compound	symmetry	method	remark	result
Li2Ta2SeS3	P3m1	r2SCAN	-	unit-cell volume 129.9 Å³; number of atoms in the cell 8; volume per atom 16.24 Å³
V2Cs4S5	Cm	PBEsol	-	unit-cell volume 874.7 Å³; number of atoms in the cell 22; volume per atom 39.76 Å³
HgMg4S5	P-3m1	r²SCAN+rVV10	-	unit-cell volume 377.8 Å³; number of formula units Z 2
AgCaAsO4	I-4	PBEsol	-	unit-cell volume 246.2 Å³; number of atoms in the cell 14
Al5AsSe4	Immm	HSE06	-	unit-cell volume (20 atoms) 388.1 Å³
TlCsI3	Pm-3m	PBEsol	-	unit-cell volume 225.6 Å³; number of formula units Z 1
M'-type TaDyO4	-	MACE-MPA-0 (machine-learned potential)	not the ground state	unit-cell volume (12 atoms) 151.2 Å³; volume per atom 12.60 Å³
ZnFeGe4	I4/mcm	r2SCAN	-	unit-cell volume 371.5 Å³; number of formula units Z 4
Ba2NaIO6	Fm-3m	r2SCAN	-	unit-cell volume 578.8 Å³; number of formula units Z 4
wurtzite BeO	-	SevenNet-0 (machine-learned potential)	-	unit-cell volume 28.03 Å³; number of atoms in the cell 4
LiCdBS3	Cc	r2SCAN	-	unit-cell volume (Z = 4) 480.5 Å³
Ru3Sc3Pa	R3m	r2SCAN	-	unit-cell volume (hexagonal axes, Z = 3) 400.5 Å³; volume per atom 19.07 Å³